We ran r2SCAN+rVV10 on MnCr$_2$Se$_6$ (C2/m) (calculated at 600 K) and found that its median MFP of heat-carrying phonons is 20 nm, its median speed of heat-carrying phonons is 2.0 km/s and its median relaxation time of heat-carrying phonons is 9.3 ps.